At the r2SCAN level, Be₈BCl₃F₁₆ (P6/m, hexagonal) shows a unit cell volume (Z = 2) of 935.8 Å³ and a volume per atom of 16.71 Å³.